| crystal | space group | method | net magnetic moment μ [μB/atom] |
|---|---|---|---|
| AlTi2N3 | R3m | r2SCAN | 0.00 |
| SrTa2F11 | Ibam | r2SCAN | 0.07 |
| Pt4RhCr | Fddd, No. 70 | r2SCAN | 0.00 |
| Co8Nb3Hf | R3m, No. 160 | r2SCAN | 0.97 |
| Pt4NiCa2Si3 | P-4m2, No. 115 | r2SCAN | 0.04 |
| V4AlMg4LiO10 | P-1, No. 2 | r2SCAN+U | 0.00 |
| Cu2Ge3O8 | C2/m, No. 12 | r2SCAN | 0.00 |
| HfLa7 | Fm-3m, No. 225 | r2SCAN | 0.00 |
| C10H26Co3N4O20P4 | P-1, No. 2 | r2SCAN+U+rVV10 | 0.04 |
| Ta3N4 | Cmmm, No. 65 | r2SCAN | 0.00 |
| Pt6RhCo5 | Immm, No. 71 | r2SCAN | 1.14 |
| CaCuRhO4 | Imma | r2SCAN | 0.00 |